Crystal; Symmetry; System; Theory; Remark; Result
CaSbO3; R-3; -; r²SCAN+D3(BJ); doubtful; directionally averaged hole effective mass (harmonic mean) 1.300 mₑ
SrHfGe2O6; F-43m; on the lattice of SrHfPb2O6; r2SCAN; doubtful; directionally averaged hole effective mass (harmonic mean) 1.508 mₑ
In4Li3RbH4; Pm, #6; -; AK13; doubtful; directionally averaged hole effective mass (harmonic mean) 0.096 mₑ
ZrCu2Cl6; R3, #146; -; rVV10; -; "directionally averaged hole effective mass (harmonic mean) 2.255 mₑ; modulus of rigidity (Hill average) 8.19 GPa; Hill-averaged Young's modulus 21.55 GPa; elastic tensor component C11 37.11 GPa; elastic tensor component C12 16.58 GPa"
C12H4F4Cl2O2; P-1, #2; -; rVV10; -; directionally averaged hole effective mass (harmonic mean) 2.248 mₑ
C6H4BrPO2; P1, #1; at a pressure of 2 GPa; rVV10; -; directionally averaged hole effective mass (harmonic mean) 1.835 mₑ
Ta3Ba4NaO12; Im-3m, #229; +3% [110]/[001] shear strain; HSE06; doubtful: the result may have an error that comes from the set-up or the analysis; directionally averaged hole effective mass (harmonic mean) 0.984 mₑ
RhLuLiSb; F-43m, #216; -; PBEsol; -; "directionally averaged hole effective mass (harmonic mean) 0.275 mₑ; modulus of rigidity (Hill average) 58.48 GPa; Hill-averaged Young's modulus 149.6 GPa; elastic tensor component C11 164.1 GPa; elastic tensor component C12 86.77 GPa"